monoclinic germanium arsenide by r2SCAN+rVV10 → net moment 0.00 μB per formula unit
rhombohedral Ca7Ru2O12 in R32, No. 155 by hybrid DFT (HSE06) → net moment 0.00 μB per formula unit
Ca4Ga6O13 in I-43m by hybrid DFT (HSE06) → net moment 0.00 μB per formula unit
tetragonal NaMg3In2 in P4/mmm, No. 123 by DFT (r2SCAN) → net moment 0.00 μB per formula unit
cubic La12Co6Ge in Im-3, No. 204 by DFT (r2SCAN) → net moment 0.60 μB per formula unit
olivine-type CaCoGeO4 by r2SCAN+U → net moment 3.00 μB per formula unit
hexagonal Sc3Zr3OsSb2 in P-62m, No. 189 by DFT (PBEsol) → net moment 0.00 μB per formula unit
cubic TaW2 in Fd-3m, No. 227 by DFT (r2SCAN) → net moment 0.00 μB per formula unit
Pu4Bi3Sb in Pm-3m by BEEF-vdW (remark: another spin order may be lower) → net moment 20.38 μB per formula unit
tetragonal Rb4Tl4BaO5 in I4/m, No. 87 by r2SCAN+rVV10 (remark: the magnetic order is undecided) → net moment 0.05 μB per formula unit
hexagonal MoReTe4 in P-6m2, No. 187 by DFT (r2SCAN) (remark: another spin order may be lower) → net moment 0.98 μB per formula unit
Ir3Al4Si3 in Im-3m by DFT (PBE) → net moment 0.00 μB per formula unit
tetragonal HfZr3O8 in I-42m, No. 121 by DFT (r2SCAN) → net moment 0.00 μB per formula unit
SrMgNi in Pnma by DFT (PBE) → net moment 0.00 μB per formula unit
trigonal Mg2Cr2Zr2O9 in P-3c1, No. 165 by DFT (r2SCAN) → net moment 0.00 μB per formula unit
orthorhombic BaSiN2 in Cmce, No. 64 by r2SCAN+rVV10 → net moment 0.00 μB per formula unit
tetragonal Sr2NiSbO6 in I4/m, No. 87 by DFT (r2SCAN) → net moment 1.0 μB per formula unit
monoclinic SnICl in P2_1/c, No. 14 by rev-vdW-DF2 → net moment 0.00 μB per formula unit
tetragonal LaMnSbO in P4/nmm, No. 129 by r2SCAN+U → net moment 0.00 μB per formula unit
cubic Pt2Al3Si in Pn-3m, No. 224 by DFT (PBEsol) → net moment 0.00 μB per formula unit
tetragonal LiInZr2S6 in I4_1/amd, No. 141 by r2SCAN+rVV10 → net moment 0.00 μB per formula unit
rhombohedral CoRhCl6 in R-3, No. 148 by r2SCAN+SOC (remark: another spin order may be lower) → net moment 3.95 μB per formula unit
LaRh2Te2 in P4/nmm by DFT (r2SCAN) → net moment 0.00 μB per formula unit
trigonal VMoSe3S in P3m1, No. 156 by optB86b-vdW (remark: another spin order may be lower) → net moment 0.86 μB per formula unit
tetragonal KCaWReO8 in I-4, No. 82 by DFT (r2SCAN) → net moment 0.00 μB per formula unit
triclinic Ca10InNb5O24 in P1, No. 1 by hybrid DFT (HSE06) → net moment 0.00 μB per formula unit
ZrTiCr2Fe2 in Amm2 by DFT (PBE) (remark: another spin order may be lower) → net moment 1.89 μB per formula unit
monoclinic Bi2O2(C4O4) in C2/m, No. 12 by r2SCAN+rVV10 → net moment 0.00 μB per formula unit
tetragonal YTi2Ga2 in I4/mmm, No. 139 by HISS (remark: other calculations of this phase find no net moment) → net moment 3.4 μB per formula unit
orthorhombic Ni3Al2TiO8 in Pmc2_1, No. 26 by PBE+U (remark: another spin order may be lower) → net moment 6.01 μB per formula unit
Th3P4-type La3S4 by DFT (PBEsol) → net moment 0.00 μB per formula unit
orthorhombic Cu(O2)(SeO3) in P2_12_12_1, No. 19 by DFT (r2SCAN) → net moment 0.00 μB per formula unit